r2SCAN on a learned potential's paths predicts that Bi vacancy hopping in BiAuO₃ (Pbcm) (ion charge: 3, path: the easiest that leads in all three directions) has a migration barrier in all three directions of 3.78 eV.
r2SCAN on a learned potential's paths predicts that Sr vacancy hopping in SrBi₂O₆ (P-31m) (ion charge: 2, path: the easiest that leads in all three directions) has a migration barrier in all three directions of 2.90 eV.
r2SCAN on a learned potential's paths gives Ba migration by the vacancy mechanism in BaAu2P4 (Fddd) (charge: 2, path: the easiest that leads in all three directions) a migration barrier in all three directions of 3.05 eV.
r2SCAN on a learned potential's paths gives Be migration by the vacancy mechanism in BeP2 (C2/c) (charge: 2, path: the easiest that leads in all three directions) a migration barrier in all three directions of 2.58 eV.
r2SCAN on a learned potential's paths predicts that Ba diffusing interstitially in ordered BaZr₀.₇₅Ti₀.₂₅O₃ (I4mm) (ion charge: 2, path: the easiest that leads in all three directions) has a migration barrier in all three directions of 0.42 eV.